When ordered Mg$_{0.75}$Zn$_{0.25}$Al$_3$ in P4/mmm is calculated with r²SCAN, the L* (CIELAB colour) is 95, the CIELAB a* (+ red, − green) is -1, the yellowness (b*) is -1 and the colour coordinate C* (CIELAB) is 1. We ran r²SCAN on β-MgPd$_3$ in Pm$\bar{3}$m and found that its L* (CIELAB colour) is 81, its CIELAB a* (+ red, − green) is 0.00, its yellowness (b*) is -1 and its colour coordinate C* (CIELAB) is 1.